1. LaAgOS (P4/nmm): r²SCAN rms displacement along one axis at 298 K (Ag) 0.164 Å, rms displacement along one axis at 298 K (La) 0.077 Å, rms displacement along one axis at 298 K (O) 0.085 Å, rms displacement along one axis at 298 K (S) 0.100 Å
2. La₄N₂Te₂Se (C2/m): HSE calculated least direct gap 1.34 eV, calculated band gap with spin-orbit coupling 1.21 eV, calculated least direct gap with spin-orbit coupling 1.21 eV
3. MnPaNSe₂ (P4/nmm): r²SCAN sizes of spin moments (with spin-orbit coupling, Mn) 4.35 μB
4. Pd₂Ga (Pnma): r²SCAN nearest neighbours (Pd–Ga) 2.55 Å
5. YZr₂N₃ (P-3m1): Meep, on r²SCAN wire grid's extinction ratio at 365 nm 4.3 dB, wire grid's transmittance at 365 nm 76 %
6. BeGePAs (I212121): SCAN calculated smallest direct gap 1.369 eV
7. La4Ni3Ge8 (Pmm2): r²SCAN elastic constant (C44) 56.0 GPa, elastic constant (C55) 62.7 GPa, elastic constant (C66) 51.5 GPa
8. Zr₆PtAs₂ (P-62m): r²SCAN colour CIELAB (L*) 80, colour CIELAB (a*) -2, colour CIELAB (b*) 5, colour CIELAB (C*) 5